Within CHGNet 0.3.0 (machine-learned potential), FePt2Ni9 (space group P4/mmm) is found to have a unit cell volume of 140.8 Å³, a number of atoms in the cell of 12 and a volume per atom of 11.74 Å³.
Within r²SCAN+rVV10, Cs$_{2}$NaTl$_{3}$Br$_{6}$ (space group #12) is found to have a unit cell volume (Z = 2) of 901.9 Å³ and a volume per atom of 37.58 Å³.
Ru$_{3}$Co$_{3}$Rh$_{2}$ (space group #25) was studied in PBEsol, where its unit cell volume equals 98.15 Å³ and its number of atoms in the cell equals 8.
Within PBEsol, TiPtPd$_{2}$ (space group #123) is found to have a unit cell volume (4 atoms) of 58.22 Å³.
stannite copper cadmium tin sulfide was studied in PET-OMat-S (machine-learned potential), where its unit cell volume (16 atoms) equals 347.3 Å³.
Cd2HgZnSe4 (space group Pmm2) was studied in Stillinger-Weber (force field), where its unit cell volume equals 211.8 Å³ and its number of formula units Z equals 1.
GaSb (gallium antimonide) was studied in HSE06, where its unit cell volume (Z = 4) equals 231.0 Å³.
Fe2AlB2 (space group Cmmm) was studied in r²SCAN, where its unit cell volume equals 90.60 Å³ and its number of atoms in the cell equals 10.
KFeSSe (space group #9) was studied in PBEsol (remark: not the ground state), where its unit cell volume (Z = 4) equals 383.8 Å³ and its volume per atom equals 23.99 Å³.
Within PET-OMAD-S (machine-learned potential), Li$_{2}$ClF (space group #123) is found to have a unit cell volume (Z = 1) of 50.89 Å³ and a volume per atom of 12.72 Å³.
Within rev-vdW-DF2, SnF$_{4}$ (tin(IV) fluoride) (space group #139) is found to have a unit cell volume of 135.3 Å³ and a number of formula units Z of 2.
K2MnI5 (space group I4mm) was studied in SevenNet-l3i5 (machine-learned potential), where its unit cell volume equals 722.9 Å³, its number of atoms in the cell equals 16 and its volume per atom equals 45.18 Å³.
Hf$_{2}$TiCN$_{2}$ (space group #107) was studied in PET-OMat-S (machine-learned potential), where its unit cell volume (12 atoms) equals 136.5 Å³.
Within r²SCAN, CuPS (space group #62) is found to have a unit cell volume of 207.6 Å³ and a number of atoms in the cell of 12.
fcc lead was studied in PET-OMAD-S (machine-learned potential), where its unit cell volume (4 atoms) equals 120.2 Å³.
Within r²SCAN, thallium iron oxide (TlFeO₂) (space group P6̄2c, No. 190) is found to have a unit cell volume (Z = 6) of 486.0 Å³.
RbHS (space group I4/m) was studied in r²SCAN-L, where its unit cell volume equals 535.2 Å³ and its number of atoms in the cell equals 24.
Within PET-OMAD-S (machine-learned potential), Ni$_{2}$Si (dinickel silicide) (space group #62) is found to have a unit cell volume of 127.6 Å³, a number of atoms in the cell of 12 and a volume per atom of 10.64 Å³.
Within r²SCAN, WB$_{3}$ (tungsten triboride) (space group #164) is found to have a unit cell volume (Z = 2) of 69.92 Å³.
Within WC, zinc-blende mercury sulfide is found to have a unit cell volume of 208.0 Å³, a number of formula units Z of 4 and a volume per atom of 26.00 Å³.
Within r²SCAN, TaRu$_{2}$Zn (space group #123) is found to have a unit cell volume (4 atoms) of 57.76 Å³ and a volume per atom of 14.44 Å³.
Ti$_{2}$N (dititanium nitride) (space group #162) was studied in MACE-MPA-0 (machine-learned potential), where its unit cell volume (9 atoms) equals 111.1 Å³.
BaSnF6 (space group R-3) was studied in r²SCAN+rVV10, where its unit cell volume (hexagonal axes) equals 340.8 Å³, its number of atoms in the cell equals 24 and its volume per atom equals 14.20 Å³.
Within r²SCAN+rVV10, defect chalcopyrite cadmium aluminum selenide is found to have a unit cell volume of 356.9 Å³, a number of atoms in the cell of 14 and a volume per atom of 25.49 Å³.
Within r²SCAN+SOC, MgRh$_{5}$ (space group #155) is found to have a unit cell volume (hexagonal axes, Z = 3) of 252.5 Å³.
Sc3NiZn2 (space group P4/mmm) was studied in PET-OMat-S (machine-learned potential), where its unit cell volume (Z = 1) equals 106.7 Å³ and its volume per atom equals 17.79 Å³.
Within r²SCAN+D4, YbGe2As2 (space group R-3m) is found to have a unit cell volume (hexagonal axes) of 327.6 Å³ and a number of formula units Z of 3.
Within r²SCAN+D3(BJ)-ATM, InAlBSb3 (space group Pmn21) is found to have a unit cell volume of 318.9 Å³ and a number of formula units Z of 2.
Within r²SCAN, CaSb$_{2}$O(PO$_{4}$)$_{2}$ (space group #62) is found to have a unit cell volume of 760.5 Å³ and a number of atoms in the cell of 56.
CuTe (copper monotelluride) (space group #164) was studied in r²SCAN+rVV10, where its unit cell volume (Z = 4) equals 190.2 Å³.
Within optB88-vdW, β-cobalt aluminide is found to have a unit cell volume (2 atoms) of 23.02 Å³.
MgLaLuS$_{4}$ (space group #107) was studied in MACE-MPA-0 (machine-learned potential), where its unit cell volume (Z = 2) equals 311.5 Å³.